Computed values

tetragonal CuGa2Rh4V (P4/mmm) / r²SCAN with spin–orbit coupling / net spin magnetization: 0.08 T
tetragonal FeMn2Rh (I-4m2) / r²SCAN with spin–orbit coupling / net spin magnetization: 0.71 T
orthorhombic IrMnRh4 (Cmmm) / r²SCAN with spin–orbit coupling / net spin magnetization: 0.28 T
SrCu(CO3)2 (P-1) / r²SCAN with spin–orbit coupling / net spin magnetization: 0.10 T
monoclinic Fe5Ni6V (C2/m) / r²SCAN with spin–orbit coupling / net spin magnetization: 1.36 T
tetragonal Co2FeW (P4/mmm) / r²SCAN with spin–orbit coupling / net spin magnetization: 0.49 T
VOF (Pmn21) / r²SCAN with spin–orbit coupling / net spin magnetization: 0.71 T
tetragonal Co4YZn8 (I4/mmm) / r²SCAN with spin–orbit coupling / net spin magnetization: 0.36 T
tetragonal Ni8Ru (I4/mmm) / r²SCAN with spin–orbit coupling / net spin magnetization: 0.92 T
orthorhombic CoPd6V2 (Fmmm) / r²SCAN with spin–orbit coupling / net spin magnetization: 0.13 T
tetragonal CrMoO4 (I4_1md) / r²SCAN with spin–orbit coupling / net spin magnetization: 0.73 T
Sc2FeRu3 (R-3m) / r²SCAN with spin–orbit coupling / net spin magnetization: 0.27 T
orthorhombic IrMn5Ti6 (Immm) / r²SCAN with spin–orbit coupling / net spin magnetization: 0.23 T
orthorhombic Co5Ni7 (Cmmm) / r²SCAN with spin–orbit coupling / net spin magnetization: 1.30 T
orthorhombic Co5Si (Cmmm) / r²SCAN with spin–orbit coupling / net spin magnetization: 1.51 T
tetragonal NbPt6V (P4/mmm) / r²SCAN with spin–orbit coupling / net spin magnetization: 0.20 T